Li$_{4}$Co$_{5}$Ge$_{3}$O$_{16}$ (P2, #3); r2SCAN+U; unit-cell volume 258.7 Å³; number of atoms in the cell 28
AlHf4N4 (I4/m); GAM; unit-cell volume 225.8 Å³; number of formula units Z 2; volume per atom 12.55 Å³
Mo$_{2}$SSe$_{3}$ (P2$_{1}$/m, #11); SevenNet-l3i5+D3(BJ) (machine-learned potential); unit-cell volume 233.0 Å³; number of formula units Z 2
ilmenite CoTiO$_{3}$; B3LYP; unit-cell volume (hexagonal axes) 316.2 Å³; number of formula units Z 6
Ca$_{3}$Cu$_{2}$Si$_{2}$ (Immm, #71); r2SCAN meta-GGA; unit-cell volume 313.0 Å³; number of atoms in the cell 14
GeBr$_{4}$ (C2/c, #15); rev-vdW-DF2; unit-cell volume (Z = 4) 681.0 Å³
Sc$_{2}$YAlN$_{4}$ (P3m1, #156); SCAN+rVV10; unit-cell volume (8 atoms) 110.7 Å³
Y$_{2}$Hf$_{2}$N$_{3}$ (R$\bar{3}$m, #166); r2SCAN meta-GGA; unit-cell volume (hexagonal axes) 314.4 Å³; number of formula units Z 3